First-principles data

## In$_2$Ga$_2$PSb$_3$ [Amm2]
DFT (LDA) results
volume per atom: 28 Å³ per atom

## CuAu(101) deposited on BaSO$_4$(001) (baryte type)
r2SCAN+rVV10 with HSE06 band edges results
n-type barrier height: 4.65 eV

## Cu$_2$InAlSe$_4$ [I$\bar{4}$]
r2SCAN+rVV10 results
net magnetization: 0.0 Bohr magnetons per atom

## La$_2$CoAg [P2$_1$/m]
DFT-r2SCAN results
remark: metallic, and in good metals electrons carry most of the heat
Pugh's ductility index (B/G): 2.74
longitudinal sound velocity: 3.01 km s⁻¹
v$_t$: 1.49 km s⁻¹
average acoustic velocity: 1.67 km s⁻¹
T$_D$: 168 K
lower limit of lattice thermal conductivity: 0.38 W/(m K)

## Sr$_5$SSe$_4$ [I4/mmm], neutral Se monovacancy (V$_{Se}$) (site 1 of 2), 30 atoms/cell
DFT-r2SCAN results
mean radial displacement of the defect's first coordination shell (positive outward): -0.021 Å
largest host-atom relaxation distance: 0.044 Å

## K$_2$IrTa$_3$O$_{12}$ [R$\bar{3}$m]
DFT-r2SCAN results
V$_{zz}$(K): 0.56 ×10²¹ V/m²
quadrupole asymmetry parameter for potassium: 0.00
absolute value of eQV_zz/h at the potassium nucleus: 0.818 MHz
highest K NQR frequency: 0.409 MHz
V$_{zz}$(Ta): 19.4 ×10²¹ V/m²
quadrupole asymmetry parameter for tantalum: 0.05

## Pr$_3$Rh$_4$Sn$_{13}$ [Pm$\bar{3}$n]
DFT-r2SCAN results
remark: metallic, and in good metals electrons carry most of the heat
Pugh's ductility index (B/G): 1.83
longitudinal sound velocity: 4.33 km s⁻¹
v$_t$: 2.44 km s⁻¹
average acoustic velocity: 2.71 km s⁻¹
T$_D$: 282 K
lower limit of lattice thermal conductivity: 0.63 W/(m K)

## Pd$_2$RuO$_6$ [P4$_2$/mnm]
DFT-HSE06 results
computed direct band gap: 0.61 eV

## Sb$_2$AsS$_2$ [C2/m], free carriers (electrons)
r2SCAN + spin-orbit coupling results
remark: The undoped crystal's own electrons and holes change the coefficient by 10 μV/K or more up to 10¹⁸ per cm³ at 600 K and up to 10¹⁹ at 900 K, and the second set's often at heavier doping and lower temperature too. Those values hang on the gap, and on giving electrons and holes the same relaxation time. r2SCAN usually makes a gap too narrow. HSE06 gives these bands a gap of 0.59 eV
peak relaxation-time-normalized power factor at room temperature with S at least 100 μV K⁻¹ in absolute value: 4.9 ×10¹⁰ W/(m K² s)
peak relaxation-time-normalized power factor at 600 K with S at least 100 μV K⁻¹ in absolute value: 16 ×10¹⁰ W/(m K² s)
peak relaxation-time-normalized power factor at 900 K with S at least 100 μV K⁻¹ in absolute value: 54 ×10¹⁰ W/(m K² s)

## Ga$_3$B$_2$SbN$_3$As$_3$ [P31m], at 3 GPa
DFT (LDA) results
average DOS within approximately ±0.4 eV of the Fermi level: 0.208 states/eV per atom

## Cs$_3$NaBe$_2$F$_8$ [P$\bar{3}$m1]
DFT-r2SCAN results
m* of holes parallel to the (001) plane: 18 m0
hole mass parallel to the c-axis: 5.5 m0

## RaMgGe [P4/nmm]
DFT-r2SCAN results
compression modulus: 31 GPa

## MnSn$_2$O$_6$ [P4$_2$/mnm]
DFT-r2SCAN results
remark: the magnetic order is undecided
largest atomic magnetic moment: 2.55 μ_B
saturation magnetic polarisation J$_s$: 0.35 T
energy change from FM to the most stable non-FM ordering: 3 meV per magnetic atom

## Ti(0001) deposited on CoSi(001) (FeSi type)
r2SCAN+rVV10 results
remark: this method failed its lab check
W$_{sep}$: 4.50 J/m²
W$_{adh}$ (upper limit 2 × metal surface energy): 4.50 J/m²
θ$_c$: 29 °

## TaFePtPd [I$\bar{4}$m2]
DFT-PBEsol results
lowest optical phonon frequency at Γ (imaginary shown as negative): 119.9 1/cm

## Zr$_4$SiTe$_2$ [I4/mcm]
DFT-r2SCAN results
CIELAB lightness: 74
CIE a*: 1
b* (CIELAB color): 7
C*: 7

## C$_5$H$_{13}$N$_3$O$_3$ [P$\bar{1}$]
r2SCAN+rVV10 results
energy above the ground-state hull: 253 meV atom⁻¹
cohesive energy: 4.14 eV per atom
density: 1.32 g/cm³

## B2 ScRu [Pm$\bar{3}$m]
DFT-r2SCAN results
Raman efficiency of the strongest peak: 0 ×10⁻⁹ per cm per sr
sum of the scattering efficiencies of all Raman lines: 0 ×10⁻⁹ per cm per sr

## V3GaC [Cmcm]
DFT-r2SCAN results
r2SCAN electron-phonon resistivity at room temperature in the lowest-resistivity direction: 59.23 micro-ohm cm
ratio of the largest to the smallest principal resistivity calculated with r2SCAN: 2.04
r2SCAN electron-phonon resistivity at 77 K in the Ziman approximation: 8.25 micro-ohm cm
r2SCAN relative temperature coefficient of the electron-phonon resistivity, d(ln ρ)/dT, at room temperature: 0.393 % per K
r2SCAN Drude scattering time τ at room temperature: 9.2 fs
ħω_p (r²SCAN): 2.72 eV

## Zr9O2N4 [P-3c1]
DFT-r2SCAN results
stiffness coefficient c$_{11}$: 365 GPa
stiffness coefficient c$_{12}$: 113 GPa
stiffness coefficient c$_{13}$: 119 GPa
stiffness coefficient c$_{33}$: 358 GPa
stiffness coefficient c$_{44}$: 114 GPa
stiffness coefficient c$_{14}$: 4.8 GPa

## TlEuMo2O8 [P4/nnc]
DFT-r2SCAN results
phonon free energy F$_{ph}$(50 K): 63 meV atom⁻¹
phonon free energy F$_{ph}$(100 K): 59 meV atom⁻¹
phonon free energy F$_{ph}$(200 K): 44 meV atom⁻¹
phonon free energy F$_{ph}$(298 K): 21 meV atom⁻¹
phonon free energy F$_{ph}$(600 K): -86 meV atom⁻¹
phonon free energy F$_{ph}$(1000 K): -283 meV atom⁻¹

## CsSn2(AsO4)3 [R-3c]
DFT-r2SCAN results
mean net atomic charge of Cs from Bader analysis: 0.91 e
mean net atomic charge of Sn from Bader analysis: 2.75 e
mean net atomic charge of As from Bader analysis: 2.92 e
mean net atomic charge of O from Bader analysis: -1.26 e

## Mg$_2$VI$_6$ [P$\bar{3}$1m]
r2SCAN+U+rVV10 results
m$_e$* in the ab plane: 4.8 m0
conduction-band effective mass along c: 3.4 m0

## Ca3Tb2PuN6 [C2/m]
DFT-HSE06 results
remark: 4f levels left out
computed direct band gap: 1.71 eV